At the hybrid DFT (HSE06) level, O on F's site next to a vacancy of F in CaF2 in Fm-3m shows a pair binding energy (isolated defects minus complex) for Fermi energy at mid-gap of 0.66 eV, a pair binding energy (isolated defects minus complex) for Fermi energy at the conduction band edge of -0.59 eV and a pair binding energy (isolated defects minus complex) for neutral defects of 4.13 eV.
At the DFT (r2SCAN) level, V2PdN in R3m shows an enthalpy of formation of -0.79 eV per atom.
At the r2SCAN with HSE06 band edges level, a vanadium substitutional on Zn in Ba3SrZn2W2O12 in R3m (3a site at x = 0, y = 0, z = 0.12, growth conditions giving the lowest defect formation energy) (remark: further charges may be stable) shows a formation energy at the VBM for charge state +3 of -8.54 eV, a formation energy at the VBM for charge state +2 of -5.83 eV, a formation energy at the VBM for charge state +1 of -2.88 eV and a formation energy at the VBM for charge state 0 of 0.39 eV.
At the r2SCAN+rVV10 level, IrPdIn2 in Fm-3m shows a density ρ of 12.97 g/cc, a cohesive energy (E_coh) of 4.69 eV per atom and a density of states at the Fermi level of 0.467 per eV per atom.
According to DFT (LDA), MgPd2Ag in Fm-3m (remark: doubtful: it includes the strain energy of another functional's geometry) has an energy relative to the P4/mmm phase of 13.58 meV atom⁻¹.
According to DFT (r2SCAN), Sc6PdAs2S3 in C2/m has a shear elastic modulus of 53.5 GPa, an elastic modulus (E) of 135 GPa, a Poisson's ratio (μ) of 0.26, a density ρ of 4.52 g/cc, a bulk modulus of elasticity of 95.7 GPa and a universal anisotropy index A^U of 0.68.
According to DFT (r2SCAN), LaPd2Al2 in P4/nmm has a temperature coefficient of resistivity at 300 K of 0.35 % per K, a volume resistivity at 77 K of 11 μΩ-cm, a 300 K resistivity of a 8 nm line along the most conductive of the three axes of 53 μΩ-cm, a current-weighted electron mean free path at 300 K of 2.9 nm, a Drude relaxation time at 300 K of 4.8 fs and an electronic thermal conductivity from the Wiedemann–Franz law at 300 K of 14 W/mK.
At the DFT (r2SCAN) level, LaRhGa4 in Cmcm shows a r2SCAN electron-phonon resistivity at 300 K in the lowest-resistivity direction, including any SOC correction of 16.80 μΩ-cm.
According to r2SCAN+rVV10, C10H12Cl4CoN2 in P-1 has a splitting between the top valence band and the next same-spin band of 0.00 eV and an absolute VBM↑–VBM↓ separation of 0.93 eV.
According to DFT (r2SCAN), Mg4Ag3Zn2 in C2/m has a plasma frequency of 7.48 eV, a root mean square (RMS) electron velocity on the Fermi surface of 12.1 ×10⁵ m/s, a λ × ρ0 of 10.9 ×10⁻¹⁶ Ω m², a lowest free-carrier plasma energy of 7.20 eV, a highest plasma frequency ωp in any direction of 7.64 eV and a ρ0λ along the best axis of 10.5 ×10⁻¹⁶ Ω m².
According to DFT (r2SCAN), chalcostibite CuSbS2 (under biaxial strain of -1.5% in the (001) plane, other dimensions fixed) has an average nearest-neighbor distance ⟨dNN⟩ of 2.315 Å, a shortest Cu–neighbor distance in the first coordination shell of 2.266 Å and a longest Cu–X distance (X = first-shell neighbor) of 2.292 Å.
At the DFT (r2SCAN) level, K4Na2TeO6 in P21/c shows a Na-site Vzz of -3.19 ×10²¹ V/m², an asymmetry parameter η of the Na EFG tensor of 0.41, an absolute value of eQV_zz/h at the sodium nucleus of 8.02 MHz, a highest-frequency Na NQR line of 4.12 MHz, a Te-site Vzz of 0.84 ×10²¹ V/m² and an asymmetry parameter η of the Te EFG tensor of 0.96.